Computed values

Compound & Space group & Case & Functional & Remark & Result \\
\hline
Mo$_{2}$SnP & Pmn2$_{1}$, orthorhombic & on the lattice of Mo2AsP & HSE06 & - & computed band gap 0.00 eV \\
ordered Cd$_{0.8}$Zn$_{0.2}$Te & R3m, rhombohedral & - & r2SCAN with spin–orbit coupling & The undoped crystal's own electrons and holes change the coefficient by 10 μV/K or more up to 10¹⁸ per cm³ at 900 K, and the second set's often at heavier doping and lower temperature too. Those values hang on the gap, and on giving electrons and holes the same relaxation time. r2SCAN usually makes a gap too narrow. HSE06 gives these bands a gap of 1.28 eV & undoped conductivity over relaxation time (600 K) 0.00034 ×10¹⁸ per Ω m s; undoped conductivity over relaxation time (900 K) 0.013 ×10¹⁸ per Ω m s \\